DFT results

When the copper iron oxide CuFe$_3$O$_6$ (space group R3) is calculated with r2SCAN+U, the magnetic moment is 3.0 μB/formula unit.
We ran r2SCAN+rVV10 on Cs4Ca3PuCl12 (space group Im-3m) and found that its magnetic moment is 6.0 μB/formula unit.
When the Co-Cu compound CoCu (space group R$\bar{3}$m) is calculated with PBE (remark: other calculations of this phase find no net moment), the magnetic moment is 1.65 μB/formula unit.
When the Ca-Sc-Fe-Ga compound CaScFeGa$_6$ (space group F$\bar{4}$3m) is calculated with r2SCAN, the magnetic moment is 2.16 μB/formula unit.
When the rhodium zinc telluride Rh$_2$ZnTe (space group Fm$\bar{3}$m) is calculated with r2SCAN, the magnetic moment is 0.00 μB/formula unit.
When AsClCoMg (space group P3m1) is calculated with PBEsol (remark: another spin order may be lower), the magnetic moment is 1.83 μB/formula unit.
We ran r2SCAN+rVV10 on the cesium holmium telluride CsHoTe$_2$ (space group P6$_3$/mmc) (remark: 4f moments left out) and found that its magnetic moment is 0.00 μB/formula unit.
When the calcium bismuth oxide CaBiO$_3$ (space group R3) is calculated with r2SCAN+rVV10, the magnetic moment is 0.00 μB/formula unit.
When Ca$_2$FMnO$_3$ (space group P4/nmm) is calculated with PBE+U (remark: another spin order may be lower), the magnetic moment is 4.00 μB/formula unit.
We ran HSEsol on Cd$_8$HgMg$_{15}$Se$_{16}$Te$_8$ (space group P1) and found that its magnetic moment is 0.00 μB/formula unit.
When B$_4$GeO$_8$ (space group C2/c) is calculated with r2SCAN+rVV10, the magnetic moment is 0.00 μB/formula unit.
When C$_4$N$_4$PtZn (space group P4$_2$/mcm) is calculated with r2SCAN, the magnetic moment is 0.00 μB/formula unit.